First-principles data

Within B3PW91, BaLaPSe [R3m] is found to have a conventional cell volume (hexagonal axes) of 383.3 Å³ and a number of formula units Z of 3.
Sc<sub>3</sub>Te<sub>4</sub> [Cmmm] was studied in r²SCAN+rVV10, where its conventional cell volume equals 392.8 Å³ and its number of formula units Z equals 2.
Na2CO3 [P63/mcm] was studied in DFT (PBEsol), where its conventional cell volume equals 130.6 Å³ and its number of formula units Z equals 2.
CsGd<sub>2</sub>F<sub>7</sub> [Cmmm] was studied in r2SCAN meta-GGA, where its conventional cell volume equals 373.0 Å³ and its number of formula units Z equals 2.
Within PET-OMat-S (machine-learned potential), Ta<sub>3</sub>W<sub>6</sub>Mo<sub>2</sub> [C2/m] is found to have a conventional cell volume (22 atoms) of 364.5 Å³.
CsMgSbBr6 [P312] was studied in r2SCAN meta-GGA, where its conventional cell volume (9 atoms) equals 359.7 Å³.
SrZrSb2O8 [Cmmm] was studied in r²SCAN+rVV10, where its conventional cell volume equals 317.4 Å³ and its number of atoms in the cell equals 24.
In2BAs3 [I-4m2] was studied in DFT (PBEsol), where its conventional cell volume (Z = 2) equals 271.4 Å³.
Within r2SCAN meta-GGA, Li<sub>2</sub>ScO<sub>2</sub>F [P-3m1] is found to have a conventional cell volume of 57.60 Å³, a number of formula units Z of 1 and a volume per atom of 9.600 Å³.
Within HSE06 hybrid DFT, YRh<sub>2</sub>Zn<sub>3</sub> [P6/mmm] is found to have a conventional cell volume of 100.5 Å³ and a number of formula units Z of 1.
Within optB88-vdW, MoCoAl<sub>5</sub> [P4/mmm] is found to have a conventional cell volume (Z = 1) of 107.1 Å³.
Within r2SCAN meta-GGA, Zr<sub>6</sub>IrZn<sub>5</sub> [Cmmm] is found to have a conventional cell volume (Z = 2) of 437.5 Å³.
RbAgBi<sub>2</sub>O<sub>4</sub> [C2/m] was studied in r2SCAN meta-GGA, where its conventional cell volume (Z = 2) equals 338.2 Å³.
Within r²SCAN+rVV10, TlLu2AgSe4 [R-3m] is found to have a conventional cell volume (hexagonal axes, Z = 3) of 604.8 Å³.
Within PET-OMat-S (machine-learned potential), GeY<sub>2</sub>S<sub>4</sub> [I-4m2] is found to have a conventional cell volume of 333.5 Å³, a number of formula units Z of 2 and a volume per atom of 23.82 Å³.
Within HSE12s, Ta<sub>3</sub>NbW<sub>2</sub>Ag<sub>2</sub> [Pmm2] is found to have a conventional cell volume of 138.7 Å³, a number of atoms in the cell of 8 and a volume per atom of 17.34 Å³.
Within MACE-MPA-0 (machine-learned potential), CrTiCN [Pm] is found to have a conventional cell volume (Z = 1) of 35.01 Å³.
TaAl [Pm-3m] was studied in DFT (PBEsol), where its conventional cell volume equals 32.68 Å³ and its number of formula units Z equals 1.
Within r2SCAN meta-GGA, KLiZnS<sub>2</sub> [I-4m2] is found to have a conventional cell volume (10 atoms) of 205.1 Å³ and a volume per atom of 20.51 Å³.
Within DFT (PBEsol), CsCl-type InRh [Pm-3m] is found to have a conventional cell volume of 32.47 Å³, a number of formula units Z of 1 and a volume per atom of 16.23 Å³.
Within HSE06 hybrid DFT, MgGa [R-3m] is found to have a conventional cell volume (hexagonal axes, 6 atoms) of 117.1 Å³.
ThZrIr2Sb2 [P21/m] was studied in r²SCAN+D4, where its conventional cell volume (Z = 2) equals 253.4 Å³.
Within r2SCAN meta-GGA, BaSrAl4O8 [P-31m] is found to have a conventional cell volume of 190.1 Å³ and a number of atoms in the cell of 14.
Ni3Si [P63/mmc] was studied in r2SCAN meta-GGA, where its conventional cell volume (8 atoms) equals 83.36 Å³.
Within PET-OMat-S (machine-learned potential), TiNiPd<sub>2</sub> [P4/mmm] is found to have a conventional cell volume of 56.02 Å³, a number of atoms in the cell of 4 and a volume per atom of 14.00 Å³.
copper monoselenide (CuSe) [F-43m] was studied in PET-MAD-S 1.6 (machine-learned potential), where its conventional cell volume equals 160.3 Å³ and its number of atoms in the cell equals 8.
Within DFT-LDA, Al<sub>2</sub>InGaS<sub>6</sub> [R3] is found to have a conventional cell volume (hexagonal axes) of 541.1 Å³, a number of formula units Z of 3 and a volume per atom of 18.04 Å³.
Within r2SCAN meta-GGA, Li<sub>29</sub>Mg<sub>6</sub>Ni<sub>4</sub> [I4/mmm] is found to have a conventional cell volume (78 atoms) of 1485 Å³.
Within r2SCAN meta-GGA, Na<sub>2</sub>OsF<sub>7</sub> [P2<sub>1</sub>/c] is found to have a conventional cell volume (Z = 4) of 609.2 Å³.
Within r²SCAN+U, NaCoFeF<sub>6</sub> [P312] is found to have a conventional cell volume (36 atoms) of 450.0 Å³ and a volume per atom of 12.50 Å³.
HgGeSe [P21/m] was studied in r²SCAN+rVV10, where its conventional cell volume equals 145.9 Å³ and its number of atoms in the cell equals 6.
Sr<sub>2</sub>HfO<sub>4</sub> [Pbam] was studied in DFT (PBE), where its conventional cell volume (14 atoms) equals 213.1 Å³.